DFT results

* ordered Zr0.5Ti0.5B2 (space group P6/mmm): DFT-r2SCAN ρ × λ (worst axis) 29.0 ×10⁻¹⁶ Ω m²
* GaZnTa4 (space group P4/mcc): DFT-r2SCAN ρ × λ (worst axis) 22.1 ×10⁻¹⁶ Ω m²
* IrCa3Sr (space group C2/m): DFT-r2SCAN ρ × λ (worst axis) 36.1 ×10⁻¹⁶ Ω m²
* NiZnBi2O6 (space group P2_1/c): r²SCAN+U ρ × λ (worst axis) 878 ×10⁻¹⁶ Ω m²
* AuAg2Mg (space group P4/mmm): DFT-r2SCAN ρ × λ (worst axis) 9.99 ×10⁻¹⁶ Ω m²
* RhCoTi2 (space group P4/mmm): DFT-r2SCAN ρ × λ (worst axis) 26.9 ×10⁻¹⁶ Ω m²
* Cd2BaF7 (space group I4/mmm): DFT-r2SCAN ρ × λ (worst axis) 48.3 ×10⁻¹⁶ Ω m², transport spin polarisation -100 %
* Sn3In8Sr3 (space group Immm): DFT-r2SCAN ρ × λ (worst axis) 32.8 ×10⁻¹⁶ Ω m²
* Ir4NiLa2Si3 (space group P-4m2): DFT-r2SCAN ρ × λ (worst axis) 138 ×10⁻¹⁶ Ω m²
* Li5Sn2 (space group R-3m): DFT-r2SCAN ρ × λ (worst axis) 28.2 ×10⁻¹⁶ Ω m²
* Zn14AuAg (space group Amm2): DFT-r2SCAN ρ × λ (worst axis) 12.7 ×10⁻¹⁶ Ω m²
* PtRh4Ru4 (space group I4/mmm): DFT-r2SCAN ρ × λ (worst axis) 8.14 ×10⁻¹⁶ Ω m²
* Pt2Pd7CaSr2 (space group R-3m): DFT-r2SCAN ρ × λ (worst axis) 24.3 ×10⁻¹⁶ Ω m², transport spin polarisation -21 %
* Ga2RhGe (space group Cmcm): DFT-r2SCAN ρ × λ (worst axis) 41.6 ×10⁻¹⁶ Ω m²
* Pt5SrGe2 (space group Immm): DFT-r2SCAN ρ × λ (worst axis) 33.8 ×10⁻¹⁶ Ω m²
* Al6Ti7 (space group R-3m): DFT-r2SCAN ρ × λ (worst axis) 45.9 ×10⁻¹⁶ Ω m², transport spin polarisation -8 %
* Ti4Ni2P3 (space group Amm2): DFT-r2SCAN ρ × λ (worst axis) 38.0 ×10⁻¹⁶ Ω m²
* Al3ZnLa4 (space group P4/mmm): DFT-r2SCAN ρ × λ (worst axis) 23.2 ×10⁻¹⁶ Ω m²
* AuPt2RhMg4 (space group R-3m): DFT-r2SCAN ρ × λ (worst axis) 9.91 ×10⁻¹⁶ Ω m²
* FeNi3As2 (space group P-1): DFT-r2SCAN ρ × λ (worst axis) 26.5 ×10⁻¹⁶ Ω m²
* PtRhLaP (space group P4/nmm): DFT-r2SCAN ρ × λ (worst axis) 24.0 ×10⁻¹⁶ Ω m²
* SnPd4 (space group Fdd2): DFT-r2SCAN ρ × λ (worst axis) 14.0 ×10⁻¹⁶ Ω m²
* InPt9Zr2 (space group P4/mmm): DFT-r2SCAN ρ × λ (worst axis) 31.6 ×10⁻¹⁶ Ω m²
* SrCoSi (space group P4/nmm): r²SCAN+rVV10 ρ × λ (worst axis) 21.9 ×10⁻¹⁶ Ω m²
* Bi4Au3MgBa2 (space group P-4m2): r²SCAN+rVV10 ρ × λ (worst axis) 474 ×10⁻¹⁶ Ω m²
* Y6Ga2S (space group P21/c): DFT-r2SCAN ρ × λ (worst axis) 101 ×10⁻¹⁶ Ω m², transport spin polarisation 75 %
* PdNi15Ge4 (space group P4/mmm): DFT-r2SCAN ρ × λ (worst axis) 54.9 ×10⁻¹⁶ Ω m², transport spin polarisation 28 %
* BiSnIn3 (space group C2/m): r²SCAN+rVV10 ρ × λ (worst axis) 16.2 ×10⁻¹⁶ Ω m²
* CuRh2 (space group C2/m): DFT-r2SCAN ρ × λ (worst axis) 13.8 ×10⁻¹⁶ Ω m², transport spin polarisation 8 %
* Ga2Au4ScCa (space group R-3m): DFT-r2SCAN ρ × λ (worst axis) 18.6 ×10⁻¹⁶ Ω m²
* Fe5Sc2GeB2 (space group P4/mbm): DFT-r2SCAN ρ × λ (worst axis) 25.1 ×10⁻¹⁶ Ω m², transport spin polarisation 50 %
* Y2MgCu3 (space group P-3m1): DFT-r2SCAN ρ × λ (worst axis) 18.1 ×10⁻¹⁶ Ω m²